Simulation summary

- CsZnPdF6 [Imma]: r2SCAN meta-GGA Zn–F nearest-neighbor distance 1.93 Å, Pd–F nearest-neighbor distance 1.96 Å, Cs–F nearest-neighbor distance 3.08 Å
- monoclinic Lu5 O12 Re2 [C2/m]: r2SCAN meta-GGA Re–O nearest-neighbor distance 1.94 Å, Lu–O nearest-neighbor distance 2.14 Å
- C11H10Cl2N2O4 [P-1]: r²SCAN+rVV10 C–Cl nearest-neighbor distance 1.73 Å
- orthorhombic PrNiO3: r²SCAN+U Ni–O nearest-neighbor distance 1.94 Å, Pr–O nearest-neighbor distance 2.40 Å
- hexagonal Cu1 Te2 Ti6 [P-62m]: r2SCAN meta-GGA Ti–Cu nearest-neighbor distance 2.47 Å, Ti–Te nearest-neighbor distance 2.78 Å
- monoclinic Ir1 Mn3 [P2_1/m]: r2SCAN meta-GGA first-neighbor distance r(Mn–Mn) 2.59 Å, Mn–Ir nearest-neighbor distance 2.64 Å
- TiAl2 [Cmmm]: r2SCAN meta-GGA first-neighbor distance r(Al–Al) 2.71 Å, Ti–Al nearest-neighbor distance 2.72 Å
- rhombohedral Ca2 La1 Rh9 [R-3m]: r2SCAN meta-GGA first-neighbor distance r(Rh–Rh) 2.61 Å, La–Rh nearest-neighbor distance 3.05 Å, Ca–Rh nearest-neighbor distance 3.06 Å
- trigonal Cl6 Li1 Rb1 Ti1 [P312]: r²SCAN+rVV10 Ti–Cl nearest-neighbor distance 2.35 Å, Li–Cl nearest-neighbor distance 2.52 Å, Rb–Cl nearest-neighbor distance 3.23 Å
- tetragonal Ag1 Au4 Pd4 [I4/mmm]: r2SCAN meta-GGA first-neighbor distance r(Pd–Pd) 2.77 Å, first-neighbor distance r(Au–Au) 2.82 Å, Ag–Au nearest-neighbor distance 2.86 Å
- YScNi [C2/m]: r2SCAN meta-GGA Sc–Ni nearest-neighbor distance 2.59 Å, Y–Ni nearest-neighbor distance 2.82 Å
- monoclinic As2 K3 La1 O8 [P2_1]: r2SCAN meta-GGA As–O nearest-neighbor distance 1.67 Å, La–O nearest-neighbor distance 2.38 Å, K–O nearest-neighbor distance 2.63 Å
- cubic Ga1 Ni1 Rh1 V1 [F-43m]: r2SCAN meta-GGA Ni–Ga nearest-neighbor distance 2.56 Å, V–Ni nearest-neighbor distance 2.56 Å, V–Rh nearest-neighbor distance 2.56 Å
- monoclinic F6 Li1 Na2 Sc1 [P2_1/c]: r2SCAN meta-GGA Sc–F nearest-neighbor distance 2.01 Å, Li–F nearest-neighbor distance 2.03 Å, Na–F nearest-neighbor distance 2.27 Å
- rhombohedral In1 Rh4 Y3 [R-3m]: r2SCAN meta-GGA Y–Rh nearest-neighbor distance 2.81 Å, Rh–In nearest-neighbor distance 2.88 Å
- rhombohedral Br6 Li1 Na2 Sn1 [R3]: r²SCAN+rVV10 Li–Br nearest-neighbor distance 2.68 Å, Sn–Br nearest-neighbor distance 2.76 Å, Na–Br nearest-neighbor distance 2.89 Å
- Sr4Rh2HfO9 [P321]: r2SCAN meta-GGA Rh–O nearest-neighbor distance 2.03 Å, Hf–O nearest-neighbor distance 2.08 Å, Sr–O nearest-neighbor distance 2.41 Å
- hexagonal Mg14 Sb1 Si1 [P-6m2]: r2SCAN meta-GGA Mg–Si nearest-neighbor distance 3.06 Å, first-neighbor distance r(Mg–Mg) 3.08 Å, Mg–Sb nearest-neighbor distance 3.13 Å
- orthorhombic O13 Pb6 Sb2 [Imm2]: r2SCAN meta-GGA Sb–O nearest-neighbor distance 1.98 Å, Pb–O nearest-neighbor distance 2.13 Å
- rhombohedral Bi1 Fe1 O3 [R3m]: r²SCAN+U Fe–O nearest-neighbor distance 1.94 Å, Bi–O nearest-neighbor distance 2.18 Å
- tetragonal Ga6 La1 Sc1 [P4/mmm]: r2SCAN meta-GGA first-neighbor distance r(Ga–Ga) 2.90 Å, Sc–Ga nearest-neighbor distance 2.90 Å, La–Ga nearest-neighbor distance 3.03 Å
- monoclinic Cs3 Cu3 S8 Ta2 [C2]: r²SCAN+rVV10 Ta–S nearest-neighbor distance 2.26 Å, Cu–S nearest-neighbor distance 2.31 Å, Cs–S nearest-neighbor distance 3.42 Å
- rhombohedral Cu2 Li7 N3 [R-3m]: r2SCAN meta-GGA Cu–N nearest-neighbor distance 1.84 Å, Li–N nearest-neighbor distance 1.86 Å, first-neighbor distance r(Li–Li) 2.10 Å
- orthorhombic Mg1 Mn5 Rh6 [Immm]: r2SCAN meta-GGA Mn–Rh nearest-neighbor distance 2.61 Å, Mg–Rh nearest-neighbor distance 2.65 Å